Calculated properties

1. Al3As2Sb in I-4m2: PET-OMat-S (machine-learned potential) unit cell volume 308.0 Å³, number of formula units Z 2